Computed values

At the r²SCAN level, Ti6Ru5Ir in Immm shows an energy above hull of 0.0 meV/atom, a cohesive energy of 6.42 eV/atom, a states at Fermi level of 0.24 per eV per atom, an unenhanced Sommerfeld coefficient of 6.8 mJ/(mol K²), a density of 9.43 g/cm³ and a formation energy with spin-orbit coupling of -0.864 eV/atom.

According to r²SCAN, Y2ScZrO in P4/mmm has an energy above hull of 109 meV/atom, a cohesive energy of 5.35 eV/atom, a states at Fermi level of 0.97 per eV per atom, an unenhanced Sommerfeld coefficient of 11.45 mJ/(mol K²) and a density of 5.04 g/cm³.

At the r²SCAN level, Ca2HfTiAs4 in P2/m shows an energy above hull of 8 meV/atom, a cohesive energy of 4.60 eV/atom, a states at Fermi level of 0.16 per eV per atom, an unenhanced Sommerfeld coefficient of 3.04 mJ/(mol K²), a density of 5.72 g/cm³ and a formation energy with spin-orbit coupling of -1.263 eV/atom.

According to r²SCAN, V2RuC in R-3m has an energy above hull of 50 meV/atom, a cohesive energy of 6.27 eV/atom, a states at Fermi level of 0.69 per eV per atom, an unenhanced Sommerfeld coefficient of 6.52 mJ/(mol K²) and a density of 7.90 g/cm³.